- Pb3Sn3S2Te4 in P4mm: LDA unit cell volume 355.2 Å³, number of atoms in the cell 12
- monoclinic In2PAs in C2/m: HSE06 cell volume 173.8 Å³, number of atoms in the cell 8
- orthorhombic CsLa2Ir2Si8 in Cmmm: r2SCAN unit cell volume 560.6 Å³, number of atoms in the cell 26
- orthorhombic La2PdGa in Amm2: OFR2 (remark: doubtful: it relaxed to a cell whose proportions differ from the given one's by over 8%) cell volume V 206.4 Å³, number of formula units Z 2
- BaLuCuFeO5 in P4mm: r2SCAN (remark: not the ground state) volume of the unit cell 114.3 Å³, number of atoms in the cell 9
- Rb3YI6 in R-3: r2SCAN+rVV10 unit cell volume (hexagonal axes, Z = 3) 1469 Å³, volume per atom 48.97 Å³
- tetragonal GaScAl2N4 in I-4m2: vdW-DF3-opt1 unit-cell volume 151.9 Å³, number of formula units Z 2
- MoAs2P6 in C2/m: r2SCAN volume of the conventional unit cell 343.3 Å³, number of formula units Z 2
- orthorhombic Ta2NbN3 in Imm2: PBEsol conventional cell volume 269.9 Å³, number of formula units Z 4
- tetragonal NaInTe2 in I4/mcm: r2SCANh unit cell volume (16 atoms) 507.8 Å³
- orthorhombic PtAg5 in Cmmm: HSEsol unit cell volume (12 atoms) 196.7 Å³
- Cd4SeTe3 in R3m: SevenNet-l3i5 (machine-learned potential) unit cell volume (hexagonal axes, 24 atoms) 834.1 Å³, volume per atom 34.76 Å³